DFT results

Formula	Symmetry	Functional	Result
Ti2VIr	Fm-3m	DFT (PBE)	cell volume V 240.6 Å³; number of atoms in the cell 16
Sn2STe	R-3m	PET-OMat-S (machine-learned potential)	unit-cell volume (hexagonal axes, 12 atoms) 344.1 Å³
Ge1 Mg8 Si2 Sn1	I4/mmm, No. 139	MACE-MPA-0 (machine-learned potential)	unit-cell volume 542.2 Å³; number of formula units Z 2
C15 ZrFe2	Fd-3m	r2SCAN meta-GGA	unit cell volume 358.1 Å³; number of formula units Z 8; volume per atom 14.92 Å³
Ag1 P2 Sr2 Zn1	P-6m2, No. 187	r2SCAN meta-GGA	unit cell volume (Z = 1) 138.4 Å³; volume per atom 23.07 Å³
Al1 Mo2 O6 V1	R-3, No. 148	r2SCAN+U	unit-cell volume (hexagonal axes, Z = 6) 635.4 Å³
C16H22Br6F2N2Pb	P-1	SevenNet-l3i5+D3(BJ) (machine-learned potential)	cell volume V (Z = 1) 589.8 Å³
Pd5 Ti3	P4/mmm, No. 123	HISS	unit cell volume (Z = 1) 121.5 Å³
Cd3 Hg3 S5 Se1	P3m1, No. 156	Stillinger-Weber (force field)	volume of the conventional unit cell (Z = 1) 305.3 Å³
Co2 Ge4 Ti1 Zr2	Cm, No. 8	r2SCAN meta-GGA	conventional cell volume (Z = 2) 282.5 Å³; volume per atom 15.70 Å³
shandite Co3Sn2S2	-	r2SCAN meta-GGA	unit-cell volume (hexagonal axes, Z = 3) 324.0 Å³
CeBrCl2	Pm	DFT (PBEsol)	conventional cell volume 211.0 Å³; number of atoms in the cell 8
Mg1 Pb2 S1 Se2	P3m1, No. 156	PET-OMat-S (machine-learned potential)	volume of the conventional unit cell 155.0 Å³; number of atoms in the cell 6; volume per atom 25.83 Å³
Rb2CrNpSe4	P2/m	r2SCAN+rVV10	conventional cell volume 226.6 Å³; number of formula units Z 1
Ge	-	PET-OMAD-S (machine-learned potential)	conventional cell volume (8 atoms) 182.4 Å³; volume per atom 22.80 Å³
InSiTe3	R-3	HSE06+D3(BJ)	volume of the conventional unit cell (hexagonal axes) 868.1 Å³; number of formula units Z 6
Mg5Ga2	C2/c	r2SCAN meta-GGA	unit cell volume (28 atoms) 587.2 Å³
N4 O2 Ti9	C2/m, No. 12	r2SCAN meta-GGA	unit cell volume 338.1 Å³; number of atoms in the cell 30; volume per atom 11.27 Å³
Al2 Co1 Cu1 Ni1	P3m1, No. 156	r2SCAN meta-GGA	unit cell volume 64.77 Å³; number of formula units Z 1
YbIrIn5	P4/mmm	r2SCAN meta-GGA	cell volume V 160.0 Å³; number of formula units Z 1; volume per atom 22.86 Å³
Ge1 Na3 O12 Si3 Ta1	Ia-3, No. 206	r2SCAN meta-GGA	unit cell volume 1691 Å³; number of formula units Z 8
In3 Rh1	P42/mnm, No. 136	r2SCAN meta-GGA	cell volume V (16 atoms) 355.0 Å³
Cu1 O2 Sc1	C2/m, No. 12	r2SCAN meta-GGA	cell volume (8 atoms) 101.7 Å³
Ba1 Mg10 Ni4 Sr1	C2/m, No. 12	r2SCAN meta-GGA	unit cell volume (32 atoms) 705.0 Å³